Simulation summary

With r2SCAN+U, we obtain for CrKO8S2 in #147 an isochoric heat capacity C_V at T = 50 K of 38 J/(mol K), an isochoric heat capacity C_V at T = 100 K of 89 J/(mol K), an isochoric heat capacity C_V at T = 200 K of 154 J/(mol K), an isochoric heat capacity C_V at T = 298 K of 194 J/(mol K), an isochoric heat capacity C_V at T = 600 K of 256 J/(mol K) and an isochoric heat capacity C_V at T = 1000 K of 281 J/(mol K).

With r2SCAN+U, we obtain for MnNiO6Tb2 in #14 an isochoric heat capacity C_V at T = 50 K of 27 J/(mol K), an isochoric heat capacity C_V at T = 100 K of 74 J/(mol K), an isochoric heat capacity C_V at T = 200 K of 152 J/(mol K), an isochoric heat capacity C_V at T = 298 K of 193 J/(mol K), an isochoric heat capacity C_V at T = 600 K of 233 J/(mol K) and an isochoric heat capacity C_V at T = 1000 K of 243 J/(mol K).

With r²SCAN, we obtain for Er2O2S in #164 an isochoric heat capacity C_V at T = 50 K of 20.5 J/(mol K), an isochoric heat capacity C_V at T = 100 K of 51.0 J/(mol K), an isochoric heat capacity C_V at T = 200 K of 88.5 J/(mol K), an isochoric heat capacity C_V at T = 298 K of 104.5 J/(mol K), an isochoric heat capacity C_V at T = 600 K of 119.0 J/(mol K) and an isochoric heat capacity C_V at T = 1000 K of 122.5 J/(mol K).

Calculations on orthorhombic CoO3Tb with r2SCAN+U yield an isochoric heat capacity C_V at T = 50 K of 12.0 J/(mol K), an isochoric heat capacity C_V at T = 100 K of 33.5 J/(mol K), an isochoric heat capacity C_V at T = 200 K of 71.5 J/(mol K), an isochoric heat capacity C_V at T = 298 K of 93.5 J/(mol K), an isochoric heat capacity C_V at T = 600 K of 115.0 J/(mol K) and an isochoric heat capacity C_V at T = 1000 K of 121.0 J/(mol K).

Calculations on Al7GaO12 in #148 with r²SCAN yield an isochoric heat capacity C_V at T = 50 K of 8 J/(mol K), an isochoric heat capacity C_V at T = 100 K of 60 J/(mol K), an isochoric heat capacity C_V at T = 200 K of 214 J/(mol K), an isochoric heat capacity C_V at T = 298 K of 320 J/(mol K), an isochoric heat capacity C_V at T = 600 K of 442 J/(mol K) and an isochoric heat capacity C_V at T = 1000 K of 476 J/(mol K).

With r2SCAN+U, we obtain for Lu2Co(SO4)2(TeO3)2 in P-1 an isochoric heat capacity C_V at T = 50 K of 80 J/(mol K), an isochoric heat capacity C_V at T = 100 K of 178 J/(mol K), an isochoric heat capacity C_V at T = 200 K of 298 J/(mol K), an isochoric heat capacity C_V at T = 298 K of 370 J/(mol K), an isochoric heat capacity C_V at T = 600 K of 464 J/(mol K) and an isochoric heat capacity C_V at T = 1000 K of 500 J/(mol K).

Calculations on CsS4SiSm in #19 with r2SCAN+rVV10 yield an isochoric heat capacity C_V at T = 50 K of 52.5 J/(mol K), an isochoric heat capacity C_V at T = 100 K of 96.6 J/(mol K), an isochoric heat capacity C_V at T = 200 K of 137.9 J/(mol K), an isochoric heat capacity C_V at T = 298 K of 154.7 J/(mol K), an isochoric heat capacity C_V at T = 600 K of 168.7 J/(mol K) and an isochoric heat capacity C_V at T = 1000 K of 172.2 J/(mol K).

Calculations on Cl3FeRb in #15 with r2SCAN+U yield an isochoric heat capacity C_V at T = 50 K of 54.5 J/(mol K), an isochoric heat capacity C_V at T = 100 K of 90.5 J/(mol K), an isochoric heat capacity C_V at T = 200 K of 113.5 J/(mol K), an isochoric heat capacity C_V at T = 298 K of 119.5 J/(mol K), an isochoric heat capacity C_V at T = 600 K of 123.5 J/(mol K) and an isochoric heat capacity C_V at T = 1000 K of 124.0 J/(mol K).

Calculations on spinel Lu2MgS4 with r²SCAN yield an isochoric heat capacity C_V at T = 50 K of 39.9 J/(mol K), an isochoric heat capacity C_V at T = 100 K of 93.1 J/(mol K), an isochoric heat capacity C_V at T = 200 K of 143.5 J/(mol K), an isochoric heat capacity C_V at T = 298 K of 159.6 J/(mol K), an isochoric heat capacity C_V at T = 600 K of 170.8 J/(mol K) and an isochoric heat capacity C_V at T = 1000 K of 172.9 J/(mol K).

Calculations on Al2MgS6Te in #15 with r²SCAN yield an isochoric heat capacity C_V at T = 50 K of 50 J/(mol K), an isochoric heat capacity C_V at T = 100 K of 117 J/(mol K), an isochoric heat capacity C_V at T = 200 K of 190 J/(mol K), an isochoric heat capacity C_V at T = 298 K of 218 J/(mol K), an isochoric heat capacity C_V at T = 600 K of 241 J/(mol K) and an isochoric heat capacity C_V at T = 1000 K of 246 J/(mol K).

With r2SCAN+rVV10, we obtain for Ag2Ga2STe3 in #5 an isochoric heat capacity C_V at T = 50 K of 88.8 J/(mol K), an isochoric heat capacity C_V at T = 100 K of 144.0 J/(mol K), an isochoric heat capacity C_V at T = 200 K of 180.8 J/(mol K), an isochoric heat capacity C_V at T = 298 K of 190.4 J/(mol K), an isochoric heat capacity C_V at T = 600 K of 196.8 J/(mol K) and an isochoric heat capacity C_V at T = 1000 K of 198.4 J/(mol K).

With r2SCAN+rVV10, we obtain for BiGeTe3 in #12 an isochoric heat capacity C_V at T = 50 K of 77.0 J/(mol K), an isochoric heat capacity C_V at T = 100 K of 108.0 J/(mol K), an isochoric heat capacity C_V at T = 200 K of 120.0 J/(mol K), an isochoric heat capacity C_V at T = 298 K of 122.5 J/(mol K), an isochoric heat capacity C_V at T = 600 K of 124.0 J/(mol K) and an isochoric heat capacity C_V at T = 1000 K of 124.5 J/(mol K).

With r2SCAN+rVV10, we obtain for S4Sn3 in #12 an isochoric heat capacity C_V at T = 50 K of 60.2 J/(mol K), an isochoric heat capacity C_V at T = 100 K of 111.3 J/(mol K), an isochoric heat capacity C_V at T = 200 K of 151.9 J/(mol K), an isochoric heat capacity C_V at T = 298 K of 163.8 J/(mol K), an isochoric heat capacity C_V at T = 600 K of 171.5 J/(mol K) and an isochoric heat capacity C_V at T = 1000 K of 173.6 J/(mol K).

With r2SCAN+U, we obtain for Mg3NiO4 in Cmmm an isochoric heat capacity C_V at T = 50 K of 5.6 J/(mol K), an isochoric heat capacity C_V at T = 100 K of 37.6 J/(mol K), an isochoric heat capacity C_V at T = 200 K of 111.2 J/(mol K), an isochoric heat capacity C_V at T = 298 K of 149.6 J/(mol K), an isochoric heat capacity C_V at T = 600 K of 184.8 J/(mol K) and an isochoric heat capacity C_V at T = 1000 K of 194.4 J/(mol K).

With r2SCAN+rVV10, we obtain for GaIn3Sb4 in #121 an isochoric heat capacity C_V at T = 50 K of 87.2 J/(mol K), an isochoric heat capacity C_V at T = 100 K of 149.6 J/(mol K), an isochoric heat capacity C_V at T = 200 K of 184.0 J/(mol K), an isochoric heat capacity C_V at T = 298 K of 192.0 J/(mol K), an isochoric heat capacity C_V at T = 600 K of 197.6 J/(mol K) and an isochoric heat capacity C_V at T = 1000 K of 199.2 J/(mol K).

Calculations on Al2BiP in #122 with r2SCAN+rVV10 yield an isochoric heat capacity C_V at T = 50 K of 24.4 J/(mol K), an isochoric heat capacity C_V at T = 100 K of 47.2 J/(mol K), an isochoric heat capacity C_V at T = 200 K of 76.4 J/(mol K), an isochoric heat capacity C_V at T = 298 K of 87.6 J/(mol K), an isochoric heat capacity C_V at T = 600 K of 96.4 J/(mol K) and an isochoric heat capacity C_V at T = 1000 K of 98.4 J/(mol K).